Simulation summary

| Crystal | Symmetry | Method | Wavelength of the reflectance dip [nm] | Reflectivity at the dip wavelength [%] |
|---|---|---|---|---|
| tetragonal AgCuZn2 | I-4m2 | r²SCAN | 430 | 60 |
| ZrNi2Al5 | I4/mmm | r²SCAN | 440 | 46 |